Calculated properties

[r²SCAN+U+rVV10] AgMnH2Cl8 (C2/m): VB1–VB2 splitting in the spin channel of the VBM = 0.00 eV
[evGW0@r²SCAN] CdI2-type silicon(IV) sulfide: calculated VBM–CBM gap = 2.61 eV
[r²SCAN+rVV10] Cs2CdSnBr6 (Fm-3m): V/N = 35.8 Å³ per atom
[DFT-r2SCAN] Pd2Co2Ni2Si2Ge (Pm) (remark: doubtful: a missing or small moment may come from starting with too little spin, or none): V/N = 12.2 Å³ per atom